Calculated properties

With r2SCAN+rVV10, we obtain for Tb7RhI12 (R-3) a mean Bader basin volume (Tb) of 19.0 Å³, a mean Bader basin volume (Rh) of 36.3 Å³ and a mean Bader basin volume (I) of 47.2 Å³.

With r2SCAN with HSE06 band edges, we obtain for the AgZn/Si (111) interface (remark: this method failed its lab check) an electron barrier of 0.73 eV and a hole barrier of 0.39 eV.